At the r2SCAN level, cubic BiRhS (P2$_{1}$3, No. 198) shows a unit cell volume (Z = 4) of 236.6 Å³.
At the r2SCAN level, cubic V$_{6}$SnGe (Pm$\bar{3}$, No. 200) shows a unit cell volume (8 atoms) of 113.7 Å³ and a volume per atom of 14.21 Å³.
According to r²SCAN+rVV10, hexagonal Ti$_{5}$CuSn$_{3}$ (P6$_{3}$/mcm, No. 193) has a unit cell volume (18 atoms) of 317.9 Å³ and a volume per atom of 17.66 Å³.
At the LDA level, cubic cobaltous oxide (Fm$\bar{3}$m, No. 225) shows a unit cell volume of 66.88 Å³ and a number of formula units Z of 4.
At the rVV10 level, PtAsO2F6 (Cmmm) shows a unit cell volume of 269.4 Å³, a number of formula units Z of 2 and a volume per atom of 13.47 Å³.
At the PET-OMAD-S (machine-learned potential) level, trigonal BaLaCu$_{2}$Zn$_{2}$ (P$\bar{3}$m1, No. 164) (remark: doubtful: it relaxed to a cell whose proportions differ from the given one's by over 8%) shows a unit cell volume of 137.5 Å³ and a number of formula units Z of 1.
According to PBEsol, tetragonal Sr$_{4}$Se$_{3}$Te (I4/mmm, No. 139) has a unit cell volume of 503.2 Å³ and a number of formula units Z of 2.
At the rMS-RPBEl level, orthorhombic SrIr$_{2}$B$_{2}$ (Fddd, No. 70) shows a unit cell volume of 616.2 Å³ and a number of formula units Z of 8.
At the PBEsol level, PbCdSeTe (R3m) shows a unit cell volume (hexagonal axes) of 330.8 Å³ and a number of atoms in the cell of 12.
According to r2SCAN, tetragonal MgTaGe (P4/nmm, No. 129) has a unit cell volume of 111.4 Å³ and a number of atoms in the cell of 6.
According to SevenNet-l3i5 (machine-learned potential), tetragonal Sr$_{2}$HfSnO$_{6}$ (P4/mmm, No. 123) has a unit cell volume of 140.5 Å³ and a number of atoms in the cell of 10.
At the PBEsol level, CsCl-type RhMg shows a unit cell volume of 29.52 Å³ and a number of formula units Z of 1.
At the PBE level, tetragonal titanium(IV) oxide (P4$_{2}$/nmc, No. 137) shows a unit cell volume (6 atoms) of 61.19 Å³.
According to r2SCAN, Th2Al2C3 (C2/m) has a unit cell volume (Z = 2) of 221.8 Å³.
At the r2SCAN level, orthorhombic Ho$_{3}$Cu$_{4}$Ge$_{4}$ (Immm, No. 71) shows a unit cell volume (Z = 2) of 378.0 Å³.
At the TM level, tetragonal Fe$_{3}$Ir (P4/mmm, No. 123) shows a unit cell volume of 49.57 Å³ and a number of atoms in the cell of 4.